Calculated properties

[r²SCAN+rVV10 shifted to the HSE06 gap] tetragonal Cl8 Ga2 Li1 Na1 (I-4m2): threshold energy for direct absorption of 1 per micrometer = 5.77 eV, computed E_onset − E_g = 0.09 eV, threshold energy for direct absorption of 10 per micrometer = 6.33 eV, direct-transition absorption coefficient α(589 nm) = 0.00 per μm, photovoltaic efficiency limit of a 0.5 μm film from direct optical transitions = 0.0 %
[r²SCAN shifted to the HSE06 gap] AcMgH5 (Cmcm): threshold energy for direct absorption of 1 per micrometer = 3.36 eV, computed E_onset − E_g = 0.65 eV, threshold energy for direct absorption of 10 per micrometer = 3.93 eV, direct-transition absorption coefficient α(589 nm) = 0.00 per μm, photovoltaic efficiency limit of a 0.5 μm film from direct optical transitions = 2.2 %
[r²SCAN+rVV10 shifted to the HSE06 gap] triclinic C6H20CuN4O6 (P-1): threshold energy for direct absorption of 1 per micrometer = 4.58 eV, computed E_onset − E_g = 0.55 eV, threshold energy for direct absorption of 10 per micrometer = 6.49 eV, direct-transition absorption coefficient α(589 nm) = 0.00 per μm, photovoltaic efficiency limit of a 0.5 μm film from direct optical transitions = 0.0 %
[r²SCAN shifted to the HSE06 gap+SOC] rhombohedral ordered KI0.5Br0.5 (R-3m): threshold energy for direct absorption of 1 per micrometer = 4.80 eV, computed E_onset − E_g = 0.19 eV, threshold energy for direct absorption of 10 per micrometer = 6.01 eV, direct-transition absorption coefficient α(589 nm) = 0.00 per μm, photovoltaic efficiency limit of a 0.5 μm film from direct optical transitions = 0.0 %
[r²SCAN shifted to the HSE06 gap] tetragonal As1 Be1 K1 O4 (I-4): threshold energy for direct absorption of 1 per micrometer = 6.98 eV, computed E_onset − E_g = 0.52 eV, threshold energy for direct absorption of 10 per micrometer = 7.48 eV, direct-transition absorption coefficient α(589 nm) = 0.00 per μm, photovoltaic efficiency limit of a 0.5 μm film from direct optical transitions = 0.0 %
[r²SCAN+U+rVV10 shifted to the HSE06 gap] orthorhombic (NH4)2FeCl5·H2O (Pnma): threshold energy for direct absorption of 1 per micrometer = 3.18 eV, computed E_onset − E_g = 0.13 eV, threshold energy for direct absorption of 10 per micrometer = 3.62 eV, direct-transition absorption coefficient α(589 nm) = 0.00 per μm, photovoltaic efficiency limit of a 0.5 μm film from direct optical transitions = 2.9 %
[r²SCAN shifted to the HSE06 gap] monoclinic F6 Lu1 Rb3 (C2/m): threshold energy for direct absorption of 1 per micrometer = 8.24 eV, computed E_onset − E_g = 0.21 eV, threshold energy for direct absorption of 10 per micrometer = 10.34 eV, direct-transition absorption coefficient α(589 nm) = 0.00 per μm, photovoltaic efficiency limit of a 0.5 μm film from direct optical transitions = 0.0 %
[r²SCAN+U shifted to the HSE06 gap] RbKUF6 (P-31c): threshold energy for direct absorption of 1 per micrometer = 6.18 eV, computed E_onset − E_g = 2.54 eV, threshold energy for direct absorption of 10 per micrometer = 6.70 eV, direct-transition absorption coefficient α(589 nm) = 0.00 per μm, photovoltaic efficiency limit of a 0.5 μm film from direct optical transitions = 0.0 %
[r²SCAN shifted to the HSE06 gap] Li2BaGeS4 (I-42m): threshold energy for direct absorption of 1 per micrometer = 4.31 eV, computed E_onset − E_g = 1.06 eV, threshold energy for direct absorption of 10 per micrometer = 4.72 eV, direct-transition absorption coefficient α(589 nm) = 0.00 per μm, photovoltaic efficiency limit of a 0.5 μm film from direct optical transitions = 0.1 %
[r²SCAN+rVV10 shifted to the HSE06 gap] C8H16CuN8Pt (P-1): threshold energy for direct absorption of 1 per micrometer = 5.02 eV, computed E_onset − E_g = 1.08 eV, threshold energy for direct absorption of 10 per micrometer = 6.23 eV, direct-transition absorption coefficient α(589 nm) = 0.00 per μm, photovoltaic efficiency limit of a 0.5 μm film from direct optical transitions = 0.0 %
[r²SCAN+rVV10 shifted to the HSE06 gap] C8H5F6NO4S2 (Fdd2): threshold energy for direct absorption of 1 per micrometer = 5.37 eV, computed E_onset − E_g = 0.00 eV, threshold energy for direct absorption of 10 per micrometer = 5.37 eV, direct-transition absorption coefficient α(589 nm) = 0.00 per μm, photovoltaic efficiency limit of a 0.5 μm film from direct optical transitions = 0.0 %
[r²SCAN+rVV10 shifted to the HSE06 gap] RbIBrF (R3m): threshold energy for direct absorption of 1 per micrometer = 3.71 eV, computed E_onset − E_g = 0.77 eV, threshold energy for direct absorption of 10 per micrometer = 5.12 eV, direct-transition absorption coefficient α(589 nm) = 0.00 per μm, photovoltaic efficiency limit of a 0.5 μm film from direct optical transitions = 2.1 %
[r²SCAN shifted to the HSE06 gap] triclinic Cu1 F6 Ti1 (P-1): threshold energy for direct absorption of 1 per micrometer = 4.59 eV, computed E_onset − E_g = 0.07 eV, threshold energy for direct absorption of 10 per micrometer = 6.20 eV, direct-transition absorption coefficient α(589 nm) = 0.00 per μm, photovoltaic efficiency limit of a 0.5 μm film from direct optical transitions = 0.0 %
[r²SCAN shifted to the HSE06 gap] CsTl2F7 (Cmmm): threshold energy for direct absorption of 1 per micrometer = 4.54 eV, computed E_onset − E_g = 0.66 eV, threshold energy for direct absorption of 10 per micrometer = 5.11 eV, direct-transition absorption coefficient α(589 nm) = 0.00 per μm, photovoltaic efficiency limit of a 0.5 μm film from direct optical transitions = 0.0 %
[r²SCAN+rVV10 shifted to the HSE06 gap] orthorhombic Cl3 Cs1 Pd1 (Ibam): threshold energy for direct absorption of 1 per micrometer = 3.34 eV, computed E_onset − E_g = 0.27 eV, threshold energy for direct absorption of 10 per micrometer = 3.81 eV, direct-transition absorption coefficient α(589 nm) = 0.00 per μm, photovoltaic efficiency limit of a 0.5 μm film from direct optical transitions = 1.9 %
[r²SCAN+rVV10 shifted to the HSE06 gap] C11H12N2O9 (P-1): threshold energy for direct absorption of 1 per micrometer = 3.53 eV, computed E_onset − E_g = 0.17 eV, threshold energy for direct absorption of 10 per micrometer = 4.12 eV, direct-transition absorption coefficient α(589 nm) = 0.00 per μm, photovoltaic efficiency limit of a 0.5 μm film from direct optical transitions = 1.3 %
[r²SCAN shifted to the HSE06 gap] monoclinic Cs2 O5 Ti2 (C2/m): threshold energy for direct absorption of 1 per micrometer = 5.18 eV, computed E_onset − E_g = 0.01 eV, threshold energy for direct absorption of 10 per micrometer = 5.52 eV, direct-transition absorption coefficient α(589 nm) = 0.00 per μm, photovoltaic efficiency limit of a 0.5 μm film from direct optical transitions = 0.0 %
[r²SCAN+rVV10 shifted to the HSE06 gap] monoclinic Ba1 Ca2 Cl8 Sr1 (P2/m): threshold energy for direct absorption of 1 per micrometer = 6.86 eV, computed E_onset − E_g = 0.19 eV, threshold energy for direct absorption of 10 per micrometer = 7.44 eV, direct-transition absorption coefficient α(589 nm) = 0.00 per μm, photovoltaic efficiency limit of a 0.5 μm film from direct optical transitions = 0.0 %
[r²SCAN shifted to the HSE06 gap] monoclinic MgAl(HPO4)(PO4)·2H2O (P2_1): threshold energy for direct absorption of 1 per micrometer = 7.92 eV, computed E_onset − E_g = 0.73 eV, threshold energy for direct absorption of 10 per micrometer = 9.26 eV, direct-transition absorption coefficient α(589 nm) = 0.00 per μm, photovoltaic efficiency limit of a 0.5 μm film from direct optical transitions = 0.0 %
[r²SCAN shifted to the HSE06 gap] monoclinic Ho2 O3 (C2/m) (remark: 4f levels left out): threshold energy for direct absorption of 1 per micrometer = 5.92 eV, computed E_onset − E_g = 0.29 eV, threshold energy for direct absorption of 10 per micrometer = 6.51 eV, direct-transition absorption coefficient α(589 nm) = 0.00 per μm, photovoltaic efficiency limit of a 0.5 μm film from direct optical transitions = 0.0 %
[r²SCAN+rVV10 shifted to the HSE06 gap] monoclinic C7H3F3O2 (P2_1/c): threshold energy for direct absorption of 1 per micrometer = 4.52 eV, computed E_onset − E_g = 0.05 eV, threshold energy for direct absorption of 10 per micrometer = 4.58 eV, direct-transition absorption coefficient α(589 nm) = 0.00 per μm, photovoltaic efficiency limit of a 0.5 μm film from direct optical transitions = 0.0 %
[r²SCAN shifted to the HSE06 gap] quartz-type AlAsO4: threshold energy for direct absorption of 1 per micrometer = 7.04 eV, computed E_onset − E_g = 0.76 eV, threshold energy for direct absorption of 10 per micrometer = 7.36 eV, direct-transition absorption coefficient α(589 nm) = 0.00 per μm, photovoltaic efficiency limit of a 0.5 μm film from direct optical transitions = 0.0 %
[r²SCAN+rVV10 shifted to the HSE06 gap] monoclinic C8H13ClN4O3 (C2): threshold energy for direct absorption of 1 per micrometer = 5.92 eV, computed E_onset − E_g = 0.12 eV, threshold energy for direct absorption of 10 per micrometer = 6.04 eV, direct-transition absorption coefficient α(589 nm) = 0.00 per μm, photovoltaic efficiency limit of a 0.5 μm film from direct optical transitions = 0.0 %
[r²SCAN shifted to the HSE06 gap] orthorhombic F3 K1 Tl2 (Immm): threshold energy for direct absorption of 1 per micrometer = 3.83 eV, computed E_onset − E_g = 0.01 eV, threshold energy for direct absorption of 10 per micrometer = 4.26 eV, direct-transition absorption coefficient α(589 nm) = 0.00 per μm, photovoltaic efficiency limit of a 0.5 μm film from direct optical transitions = 0.2 %